{"formula": "cubic SrRbCl₃", "xc": "r2SCAN+rVV10", "cell volume (Z = 1) [Å³]": 176.1}
{"formula": "MgZn8", "sg": "I4/mmm", "xc": "N12", "cell volume (Z = 2) [Å³]": 270.8, "volume per atom [Å³]": 15.05}
{"formula": "CaBa₃Sr₂N₂Sb₂", "sg": "Fmmm, #69", "xc": "r2SCAN+D3(BJ)-ATM", "cell volume [Å³]": 1178, "number of formula units Z": 4, "volume per atom [Å³]": 29.46}
{"formula": "Sc3SnO", "sg": "P4/mbm", "xc": "r2SCAN+rVV10", "cell volume (10 atoms) [Å³]": 174.8}
{"formula": "HgAg₂GeS₂Se₂", "sg": "Fmm2, #42", "xc": "r2SCAN", "cell volume [Å³]": 794.6, "number of atoms in the cell": 32, "volume per atom [Å³]": 24.83}
{"formula": "GeS", "sg": "P63mc", "xc": "r2SCAN", "cell volume (Z = 2) [Å³]": 116.7}
{"formula": "YCoNi2Ga4", "sg": "R-3m", "xc": "r2SCAN", "cell volume (hexagonal axes) [Å³]": 361.2, "number of formula units Z": 3}
{"formula": "Co₄Te₂O₉", "sg": "P-3, #147", "xc": "r2SCAN+U+rVV10", "cell volume (30 atoms) [Å³]": 359.1, "volume per atom [Å³]": 11.97}
{"formula": "AgRb₂Cl₄", "sg": "I4/mmm, #139", "xc": "HSE06", "cell volume (14 atoms) [Å³]": 421.7}
{"formula": "Cs2AgNdBr6", "sg": "Fm-3m", "xc": "r2SCAN+rVV10", "cell volume (Z = 4) [Å³]": 1454}
{"formula": "SnFeMn₂", "sg": "F-43m, #216", "xc": "r2SCAN", "cell volume (Z = 4) [Å³]": 239.7}
{"formula": "AlNi₂Mg", "sg": "P4/mmm, #123", "xc": "LDA", "cell volume (4 atoms) [Å³]": 48.95}